Task: estimate the r2SCAN result for ScAu2Si (Cmcm).
Answer: unit-cell volume (Z = 4) 280.3 Å³

Task: estimate the GFN1-xTB (tight binding) result for ordered Al0.625Ga0.375As (Pmm2, orthorhombic).
Answer: unit-cell volume 360.4 Å³, number of atoms in the cell 16 and volume per atom 22.53 Å³